Calculated properties

With r2SCAN+rVV10, we obtain for trigonal Na₄La₂Br₉ (P3̄c1) an avg. Bader vol. (Na) of 9.6 Å^3, an avg. Bader vol. (La) of 23.8 Å^3 and an avg. Bader vol. (Br) of 42.7 Å^3.
Calculations on trigonal HfVSe₄ (P3̄m1) with rMS-RPBEl (remark: doubtful: it includes the strain energy of another functional's geometry) yield an E_f of -0.91 eV/atom.
Calculations on the (102) surface of stannite-type Cu₂HgSnTe₄ with DFT (r2SCAN) yield a molecular H₂O adsorption energy (DFT, r2SCAN) of -0.67 eV.
Calculations on tetragonal CrNi₁₅Sn₄ (P4/mmm) with DFT (r2SCAN) yield an E_f of -0.09 eV/atom.
Calculations on the (110) surface of tetragonal TiNbCN (I4₁md) (slab thickness = 9.2 Å) with DFT (r2SCAN) yield a workfunction of 3.40 eV.
With r2SCAN+rVV10 with HSE06 band edges, we obtain for Si on Al's site in Sr3AlP3 (Cmce) (in the growth that favours it most) (remark: further charges may be stable) a defect formation energy E^f for a mid-gap Fermi level of 0.19 eV.
Calculations on Ba2AcSbO6 (R-3) with DFT (r2SCAN) yield an unsigned quadrupole coupling constant (QCC) of O of 3.84 MHz and a highest zero-field quadrupole resonance frequency of the O nuclei of 1.14 MHz.
Calculations on Zr3RhO (Cmcm) with DFT (r2SCAN) yield a Zr 4d contribution to N(EF) in states per eV per Zr atom of 0.54, a Rh 4d contribution to N(EF) in states per eV per Rh atom of 0.38 and an O 2p contribution to N(EF) in states per eV per O atom of 0.048.
With DFT (LDA), we obtain for hexagonal CaNi₃Zn₂ (P6/mmm) a density of states within about 0.2 eV of the Fermi energy of 0.524 states/eV per atom.
Calculations on tetragonal Nb₃Al₂ (P4/mbm) with DFT (r2SCAN) yield a bare Drude plasma energy of 3.59 eV, a lowest principal unscreened plasma frequency of 2.80 eV, a lowest plasmon energy of 18.79 eV, a solar absorptance αs (opaque) of 45 %, a visible light transmittance of a 10 nm film of 22 % and a width of the hyperbolic frequency range of 0.00 eV.
With r2SCAN+rVV10, we obtain for monoclinic C₁₄H₁₅ClN₂ (P2₁) an electron effective mass m* of 11.00 m0.
With r2SCAN with HSE06 band edges, we obtain for a P_Si center in tetragonal ordered ZnSn₀.₅Si₀.₅As₂ (I4̄) (in the growth limit that most favours this defect) a defect formation energy E^f for a mid-gap Fermi level of 1.05 eV.
With DFT (r2SCAN), we obtain for monoclinic Sr₂HoSbO₆ (P2₁/c) an rms displacement u_rms of Sr along [100] at T = 298 K of 0.083 Å, an rms vibrational amplitude of Sr in the b direction at 298 K of 0.088 Å, an rms vibrational amplitude of strontium in the c direction at 298 K of 0.084 Å, an rms displacement u_rms of Ho along [100] at T = 298 K of 0.059 Å, an rms vibrational amplitude of Ho in the b direction at 298 K of 0.059 Å and an rms vibrational amplitude of holmium in the c direction at 298 K of 0.060 Å.
Calculations on MgBeTe2 (Pmn21) with r2SCAN+rVV10 yield a cv at 298 K of 0.308 J/g·K.
With DFT (r2SCAN), we obtain for tetragonal SrCu₂F₈ (I422) an electron effective mass m* of 7.20 m0.
With DFT (r2SCAN), we obtain for amorphous Si oxynitride with 54% N (remark: a learned potential made the glass) a static k value of 6.76.